DFT results

Task: estimate the DFT (r2SCAN) result for the 237Np Mössbauer spectrum of cesium yttrium neptunium oxide Cs2YNpO6 (space group R-3m).
Answer: average Mössbauer isomer shift (IS) referenced to NpAl2 -81 mm/s

Task: estimate the DFT (r2SCAN) result for the 237Np Mössbauer spectrum of rubidium neptunium ruthenium oxide Rb2Np3RuO12 (space group P-1).
Answer: average Mössbauer isomer shift (IS) referenced to NpAl2 -58 mm/s